OsRh₂Pt (space group I4/mmm) by DFT (r2SCAN) => unit cell volume 112.9 Å³, number of formula units Z 2, volume per atom 14.11 Å³
CrCoFe₆ (space group I4/mmm) by DFT-LDA (remark: doubtful) => conventional cell volume (16 atoms) 167.5 Å³
CdV₂Te₄ (space group C2/m) by MACE-MPA-0 (machine-learned potential) => unit-cell volume 371.5 Å³, number of formula units Z 2
Sn₇GeO₁₆ (space group Immm) by DFT (r2SCAN) => volume of the conventional unit cell 563.0 Å³, number of formula units Z 2
La₃Ni₂In₄ (space group C2/m) by DFT (r2SCAN) => conventional cell volume 453.4 Å³, number of formula units Z 2, volume per atom 25.19 Å³
Yb₂Ni₄SnPb (space group P4/mmm) by PET-OMat-S (machine-learned potential) => cell volume V (16 atoms) 278.0 Å³
NaAgSc2Te4 (space group P4/mmm) by DFT (r2SCAN) => unit cell volume (Z = 1) 213.3 Å³
SrPt2SbGe (space group P4/nmm) by r2SCAN+SOC => conventional cell volume (Z = 2) 214.8 Å³
Sr2FeOsO6 (space group Fm-3m) by PET-OMat-S (machine-learned potential) => unit-cell volume 501.3 Å³, number of atoms in the cell 40
Ca₃GeN₃ (space group R-3) by PET-OMAD-S (machine-learned potential) => volume of the conventional unit cell (hexagonal axes, Z = 6) 662.1 Å³
BaB₈ (space group P4/mmm) by DFT (r2SCAN) => unit-cell volume (27 atoms) 304.0 Å³
zinc rhodate spinel by r2SCAN+rVV10 => unit-cell volume (Z = 8) 613.2 Å³
VWC₂ (space group R-3m) by DFT (r2SCAN) => unit-cell volume (hexagonal axes) 116.3 Å³, number of formula units Z 3, volume per atom 9.690 Å³
chalcopyrite MgSnAs₂ (space group I-42d) by DFT (PBEsol) => cell volume (16 atoms) 440.4 Å³
magnesium metagermanate (space group Cm) by MACE-MPA-0 (machine-learned potential) => unit-cell volume (Z = 4) 225.1 Å³, volume per atom 11.26 Å³
Ti (space group Im-3m) by optB86b-vdW => unit cell volume (2 atoms) 33.42 Å³